DFT results

With a dielectric-dependent hybrid + SOC, we obtain for β-(Al0.25Ga0.75)2O3/β-Al0.75In0.5Ga0.75O3, pseudomorphic on β-(Al0.25Ga0.75)2O3(010) an electron barrier from the first layer into the second of -0.608 eV, a theoretical first layer's gap of 5.583 eV and a theoretical second layer's gap of 4.937 eV.
With HSE06 + SOC, we obtain for In0.3125Al0.6875As/Al0.9375Ga0.0625As0.6875Sb0.3125 on InP(001) an electron barrier from the first layer into the second of 0.040 eV, a hole barrier from the first layer into the second of -0.225 eV, a theoretical first layer's gap of 1.709 eV and a theoretical second layer's gap of 1.524 eV.
Calculations on gallium nitride/AlGaN (Al fraction 0.1875), pseudomorphic on In0.0625Al0.9375N(0001) with HSE06 + SOC yield an electron barrier from the first layer into the second of 0.216 eV, a theoretical first layer's gap of 3.301 eV and a theoretical second layer's gap of 3.667 eV.
Calculations on In0.1875Ga0.8125As0.375P0.625/GaAsP (P fraction 0.4375), pseudomorphic on GaAs(001) with HSE06 + SOC yield an electron barrier from the first layer into the second of 0.0785 eV, a hole barrier from the first layer into the second of -0.0955 eV, a theoretical first layer's gap of 1.69 eV and a theoretical second layer's gap of 1.67 eV.
Calculations on InAlN (In fraction 0.0625)/AlGaN (Al fraction 0.3125), pseudomorphic on AlN(0001) with HSE06 + SOC yield an electron barrier from the first layer into the second of -0.583 eV, a theoretical first layer's gap of 4.974 eV and a theoretical second layer's gap of 3.965 eV.
Calculations on Al0.875Ga0.125As0.8125P0.1875/GaAs on GaAs(001) with HSE06 + SOC yield an electron barrier from the first layer into the second of -0.066 eV, a hole barrier from the first layer into the second of -0.579 eV, a theoretical first layer's gap of 1.949 eV and a theoretical second layer's gap of 1.304 eV.
With HSE06 + SOC, we obtain for Al0.0625Ga0.9375As0.25Sb0.75/AlAsSb (Sb fraction 0.1875), pseudomorphic on InP(001) an electron barrier from the first layer into the second of -0.083 eV, a hole barrier from the first layer into the second of 0.876 eV, a theoretical first layer's gap of 0.699 eV and a theoretical second layer's gap of 1.491 eV.
With HSE06 + SOC, we obtain for CdSeTe (Te fraction 0.75)/Hg0.4375Cd0.5Mg0.0625Te, pseudomorphic on CdTe(001) an electron barrier from the first layer into the second of -0.259 eV, a hole barrier from the first layer into the second of -0.229 eV, a theoretical first layer's gap of 1.09 eV and a theoretical second layer's gap of 0.599 eV.
Calculations on gallium arsenide/InAlP (In fraction 0.75), pseudomorphic on GaAs(001) with HSE06 + SOC yield an electron barrier from the first layer into the second of 0.198 eV, a hole barrier from the first layer into the second of 0.501 eV, a theoretical first layer's gap of 1.304 eV and a theoretical second layer's gap of 2.002 eV.
With a dielectric-dependent hybrid + SOC, we obtain for β-Ga2O3/β-Al0.5In0.5GaO3, pseudomorphic on β-Ga2O3(001) an electron barrier from the first layer into the second of -0.059 eV, a theoretical first layer's gap of 5.041 eV and a theoretical second layer's gap of 4.815 eV.
With HSE06 + SOC, we obtain for In0.625Ga0.375As0.625P0.375/In0.75Ga0.25As0.875P0.125, pseudomorphic on InP(001) an electron barrier from the first layer into the second of -0.185 eV, a hole barrier from the first layer into the second of -0.121 eV, a theoretical first layer's gap of 0.871 eV and a theoretical second layer's gap of 0.565 eV.
Calculations on In0.75Ga0.25As/In0.25Ga0.75As on In0.5Al0.5As(001) with HSE06 + SOC yield an electron barrier from the first layer into the second of 0.189 eV, a hole barrier from the first layer into the second of -0.00743 eV, a theoretical first layer's gap of 0.450 eV and a theoretical second layer's gap of 0.632 eV.
With HSE06 + SOC, we obtain for InGaP (In fraction 0.4375)/In0.125Al0.75Ga0.125As, pseudomorphic on In0.125Al0.875As(001) an electron barrier from the first layer into the second of 0.139 eV, a hole barrier from the first layer into the second of -0.00388 eV, a theoretical first layer's gap of 1.79 eV and a theoretical second layer's gap of 1.93 eV.
Calculations on In0.75Al0.25P0.9375Sb0.0625/indium phosphide, pseudomorphic on InP(001) with HSE06 + SOC yield an electron barrier from the first layer into the second of -0.251 eV, a hole barrier from the first layer into the second of 0.100 eV, a theoretical first layer's gap of 1.535 eV and a theoretical second layer's gap of 1.384 eV.
With HSE06 + SOC, we obtain for In0.1875Ga0.8125As0.6875Sb0.3125/Al0.4375Ga0.5625As0.4375Sb0.5625 on InP(001) an electron barrier from the first layer into the second of 0.683 eV, a hole barrier from the first layer into the second of 0.0315 eV, a theoretical first layer's gap of 0.569 eV and a theoretical second layer's gap of 1.28 eV.
With HSE06 + SOC, we obtain for cadmium sulfide/ZnCdSe (Zn fraction 0.4375), pseudomorphic on InP(001) an electron barrier from the first layer into the second of 0.146 eV, a hole barrier from the first layer into the second of -0.554 eV, a theoretical first layer's gap of 2.092 eV and a theoretical second layer's gap of 1.684 eV.